Computed values

At the r2SCAN+SOC level, rhombohedral KLaS2 (potassium lanthanum sulfide) (R-3m) shows a m_e* of 0.66 m₀.

At the r²SCAN level, MgCoAl4 (Pmma) shows an average volume of magnesium atoms by Bader partitioning of 6.8 Å³, an average volume of cobalt atoms by Bader partitioning of 33.5 Å³ and an average volume of aluminum atoms by Bader partitioning of 14.0 Å³.

At the r2SCAN+rVV10 shifted to the HSE06 gap level, Lu(NO3)(OH)2 (P21) shows a refractive index n at 589 nm for polarisation normal to (100) of 1.72, a refractive index for 589 nm light polarised parallel to the b-axis of 1.76 and a n_c(589 nm) of 1.88.

According to r²SCAN, Cu3AsS4 (P-43m) has a phonon cutoff energy of 41 meV.

At the r²SCAN level, monoclinic ZrMo2Mn9 (Cm) shows a n(Zr 4d) per atom summed over filled states of 3.3, an E_F-referenced center of mass of the occupied Zr 4d partial DOS of -2.05 eV, a n(Mo 4d) per atom summed over filled states of 5.4, an E_F-referenced center of mass of the occupied Mo 4d partial DOS of -2.11 eV, a n(Mn 3d) per atom summed over filled states of 5.7 and an E_F-referenced center of mass of the occupied Mn 3d partial DOS of -2.82 eV.

At the r²SCAN level, cubic ScZnCoGa (F-43m) shows a computed E_gap of 0.00 eV.

According to r²SCAN, cubic WFe4Rh (F-43m) has a net magnetization of 1.43 T and a spin polarization P at the Fermi energy of -30 %.

According to HSE06, orthorhombic CuMg14MnO16 (Pmmm) has a highest Mn on-site moment magnitude within atom-centered spheres of 4.04 μ_B and a highest Cu on-site moment magnitude within atom-centered spheres of 0.63 μ_B.